compound & space group & functional & result \\
\hline
RhPt5In2 & Pbam & DFT-r2SCAN & resistivity × MFP, worst axis 11.2 ×10⁻¹⁶ Ω m² \\
ordered YPt$_2$Sn$_{0.5}$Si$_{1.5}$ & No. 115 & DFT-r2SCAN & resistivity × MFP, worst axis 14.4 ×10⁻¹⁶ Ω m² \\
MoPdPt & Pnma & DFT-r2SCAN & resistivity × MFP, worst axis 18.2 ×10⁻¹⁶ Ω m² \\
Fe$_2$(PO$_4$)$_3$ & No. 167 & r2SCAN+U & resistivity × MFP, worst axis 592 ×10⁻¹⁶ Ω m²; degree of transport spin polarisation -100 % \\